Simulation summary

At the PBEsol+DMFT level, rutile VO2 (sheared by +2.4% between the [110] and [001] axes) shows an electronic heat capacity coefficient γ of 21.561 mJ/(mol K²).

At the HSE06, harmonic, at constant volume level, CuFeO3 (No. 148) shows a harmonic heat capacity at 298 K by HSE06 of 94.5 J/(mol K).

At the r2SCAN level, Y2RuGe2 (No. 127) shows an energy above hull of 60 meV/atom, a cohesive energy of 5.28 eV/atom, a states at Fermi level of 0.38 per eV per atom, an unenhanced Sommerfeld coefficient of 4.50 mJ/(mol K²) and a density of 7.08 g/cm³.

At the r2SCAN, harmonic level, Na2ZnBr4 (Pnma) shows a ratio of the lowest phonon gap's upper edge to its lower (1 if there is no gap) by r2SCAN of 1.12, a zero-point energy by r2SCAN of 21.2 meV per atom and a vibrational entropy at 298 K by r2SCAN of 311.5 J/(mol K).

At the r2SCAN level, Sc5Zn24 (No. 217) shows an energy above hull of 34 meV/atom, a cohesive energy of 2.16 eV/atom, a states at Fermi level of 0.30 per eV per atom, an unenhanced Sommerfeld coefficient of 20.6 mJ/(mol K²) and a density of 6.64 g/cm³.

At the r2SCAN, quasi-harmonic to first order, at constant pressure, with the electrons' part, if any level, CaO3 (Aea2) shows a heat capacity at constant pressure at 300 K by r2SCAN of 77.6 J/(mol K).

According to r2SCAN, Ag2AlBO4 (No. 82) has an isochoric heat capacity (50 K) of 37.6 J/(mol K), an isochoric heat capacity (100 K) of 68.0 J/(mol K), an isochoric heat capacity (200 K) of 110.4 J/(mol K), an isochoric heat capacity (298 K) of 138.4 J/(mol K), an isochoric heat capacity (600 K) of 177.6 J/(mol K) and an isochoric heat capacity (1000 K) of 190.4 J/(mol K).

According to r2SCAN, CuAg8 (No. 12) has an energy above hull of 41 meV/atom, a cohesive energy of 2.94 eV/atom, a states at Fermi level of 0.26 per eV per atom, an unenhanced Sommerfeld coefficient of 5.49 mJ/(mol K²) and a density of 10.25 g/cm³.

At the PET-OMAD-S (machine-learned potential) level, ZrAu (P4/nmm) shows a lowest optical phonon at the zone centre (negative if imaginary) of 93.20 cm⁻¹, a mean linear thermal expansion coefficient at 300 K of 9.513 10⁻⁶/K, a mean Grüneisen parameter at 300 K of 1.811, a heat capacity at constant pressure at 300 K of 48.88 J/(mol K) and an entropy at 298.15 K of 79.42 J/(mol K).

According to r2SCAN, Pd5Au (C2/m) has an energy above hull of 7 meV/atom, a cohesive energy of 4.02 eV/atom, a states at Fermi level of 1.21 per eV per atom, an unenhanced Sommerfeld coefficient of 17.04 mJ/(mol K²), a density of 13.12 g/cm³ and a formation energy with spin-orbit coupling of -0.037 eV/atom.

According to r2SCAN, Ca6Sn2Ge (P-62m) has an isochoric heat capacity (50 K) of 89.1 J/(mol K), an isochoric heat capacity (100 K) of 167.4 J/(mol K), an isochoric heat capacity (200 K) of 207.0 J/(mol K), an isochoric heat capacity (298 K) of 216.0 J/(mol K), an isochoric heat capacity (600 K) of 222.3 J/(mol K) and an isochoric heat capacity (1000 K) of 224.1 J/(mol K).

Experiment gives RhSb (Pnma) a density of 10.27 g/cm³ (X-ray). At the r2SCAN level, RhSb (No. 194) shows an energy above hull of 8 meV/atom, a cohesive energy of 4.51 eV/atom, a states at Fermi level of 0.43 per eV per atom, an unenhanced Sommerfeld coefficient of 2.04 mJ/(mol K²), a density of 9.73 g/cm³ and a formation energy with spin-orbit coupling of -0.508 eV/atom.

At the a learned potential, harmonic, at constant volume, without any electrons' part, on a structure that the potential relaxed and DFT didn't level, InSb2S4Cl (No. 12) (element: Cl) shows a harmonic heat capacity at 298 K by a learned potential of 185.6 J/(mol K).

At the PBEsol+DMFT level, Co3NiAl2 (Cm) (-1.6% biaxial strain in the (100) plane) shows an electronic heat capacity coefficient γ of 42.024 mJ/(mol K²).

According to r2SCAN, Ta4GeC2Sb (No. 187) has an energy above hull of 104 meV/atom, a cohesive energy of 7.12 eV/atom, a states at Fermi level of 0.42 per eV per atom, an unenhanced Sommerfeld coefficient of 7.92 mJ/(mol K²), a density of 13.08 g/cm³ and a formation energy with spin-orbit coupling of -0.431 eV/atom.

According to PBEsol+DMFT, AgCo4Ni3 (P3m1) has an electronic heat capacity coefficient γ of 90.72 mJ/(mol K²).